Within r2SCAN, ZnSiN2 (R3m) (external pressure of 9 GPa) is found to have a relative volume change of -4.230 %.
Within G0W0 with spin-orbit coupling, CsTlSiS3 (C2/m) is found to have a calculated energy gap of 4.28 eV.
Within r2SCAN with HSE06 band edges, ScSi on a Si(110) substrate, with H segregation (remark: this method failed its lab check) is found to have an n-type barrier height of 0.37 eV and a p-type barrier height of 0.75 eV.
A Mg-site vacancy in ordered Mg0.75Zn0.25Se (P-43m) was studied in r2SCAN+rVV10 with HSE06 band edges (remark: further charges may be stable), where its (-2/-1) thermodynamic transition level above the valence band edge equals 1.91 eV and its (-2/-1) thermodynamic transition level below the conduction band edge equals 1.34 eV.
Within r2SCAN+rVV10 with HSE06 band edges, Zr on the Nd site in Na3NdSc2Te6 (C2/m) (in the growth regime where the defect forms most readily) is found to have an energy of formation for net charge +1 with the electron chemical potential at the VBM of -0.93 eV, an energy of formation for net charge 0 with the electron chemical potential at the VBM of 0.09 eV and an energy of formation for net charge -1 with the electron chemical potential at the VBM of 1.48 eV.
Y3Ag4Ga2 (C2/m) was studied in r2SCAN, where its C_abs/V of a small sphere in water (400–700 nm) equals 30 μm²/μm³ and its C_abs/V of a small sphere in water (700–1350 nm) equals 5.3 μm²/μm³.
C12H24Ca2CoN6O24 (P-1) was studied in r2SCAN+U+rVV10, where its average net Bader charge per Ca atom equals 1.66 e, its average net Bader charge per Co atom equals 1.44 e, its average net Bader charge per C atom equals 0.98 e, its average net Bader charge per O atom equals -1.10 e, its average net Bader charge per N atom equals -0.57 e and its average net Bader charge per H atom equals 0.55 e.
Within PBEsol+SOC, Ce3GaN (Pm-3m) is found to have a magnetization M of 0.33 μB per atom.